compound, symmetry, method, result, measured
yttrium tungstate, P2_1/c, r2SCAN meta-GGA, calculated least direct gap 4.46 eV, -
rhombohedral cobalt hexafluorozirconate, -, GW (G₀W₀@r2SCAN), calculated least direct gap 6.24 eV; calculated band gap with spin-orbit coupling 6.18 eV; quasiparticle weight at valence top 0.74; quasiparticle weight at conduction bottom 0.74, -
Cs2Ga2P2S9, Pmn2_1, r2SCAN+rVV10, calculated least direct gap 2.99 eV, -
Cd2Ge2AsP3, C2, HSE06 hybrid DFT, calculated least direct gap 1.43 eV, -
Na2CaTa2Nb2O8, Pbcm, HSE06 hybrid DFT, calculated least direct gap 2.45 eV, -
KUCl6, C2, HSE06 hybrid DFT, calculated least direct gap 3.84 eV, -
CrO3, Ama2, HSE06+D3, calculated least direct gap 3.78 eV; density 2.92 g/cm³; energy above competing phases 219 meV/atom, "optical gap 2.0 eV (crystalline), density 2.74 g/cm³"
bismuth zinc titanate, P4mm, HSE06 hybrid DFT, calculated least direct gap 3.24 eV; calculated band gap with spin-orbit coupling 1.95 eV; calculated least direct gap with spin-orbit coupling 2.98 eV, -
Ba2Sr4V3W3O18, R-3, r2SCANh, calculated least direct gap 1.27 eV; density 6.94 g/cm³; energy above competing phases 52 meV/atom, -
tetragonal WO3, P4/ncc, HSE06 hybrid DFT, calculated least direct gap 2.37 eV; calculated band gap with spin-orbit coupling 2.33 eV; calculated least direct gap with spin-orbit coupling 2.33 eV, "WO3 (P21/c): smallest direct gap 3.5 eV (direct optical gap, photoelectrochemical); WO3 (phase not stated): band gap 2.8 eV (indirect, approximate)"
C14H12N2O4S, P2_1, HSE06 hybrid DFT, calculated least direct gap 3.19 eV; calculated band gap with spin-orbit coupling 3.17 eV, -
chalcopyrite cadmium germanium arsenide, I-42d, r2SCAN meta-GGA, calculated least direct gap 0.11 eV, band gap 0.53 eV (0 K)
AgCu4F7, Imm2, HSE06 hybrid DFT, calculated least direct gap 1.59 eV, -
CuAu2InO6, C2/c, HSE06 hybrid DFT, calculated least direct gap 2.10 eV; calculated band gap with spin-orbit coupling 1.83 eV; calculated least direct gap with spin-orbit coupling 2.04 eV, -
thorium nitride iodide, Pnma, HSE06 hybrid DFT, calculated least direct gap 4.01 eV, -
TlCuScBr6, C2, HSE06 hybrid DFT, calculated least direct gap 1.41 eV; calculated band gap with spin-orbit coupling 1.35 eV, -
SrHfVO5, C2/c, HSE06 hybrid DFT, calculated least direct gap 2.51 eV; calculated band gap with spin-orbit coupling 2.42 eV, -
uranyl chloride, Pnma, HSE06 hybrid DFT, calculated least direct gap 3.43 eV; calculated band gap with spin-orbit coupling 3.10 eV; calculated least direct gap with spin-orbit coupling 3.10 eV, -
KSrSb, P4/nmm, HSE06 hybrid DFT, calculated least direct gap 1.90 eV; calculated band gap with spin-orbit coupling 1.75 eV; calculated least direct gap with spin-orbit coupling 1.77 eV, -
Ag2CuPS4, I-4, HSE06 hybrid DFT, calculated least direct gap 2.52 eV; calculated band gap with spin-orbit coupling 2.32 eV; density 4.48 g/cm³; energy above competing phases 10 meV/atom, -
Mg3ZnTe4, I-42m, HSE06 hybrid DFT, calculated least direct gap 2.94 eV, -
Rb2CuBrF6, I4/mmm, r2SCAN meta-GGA, calculated least direct gap 1.07 eV, -
Rb6MnCl8, Fm-3m, HSE06 hybrid DFT, calculated least direct gap 4.91 eV, -
CmFePO, P4/nmm, HSE06 hybrid DFT, calculated least direct gap 1.00 eV, -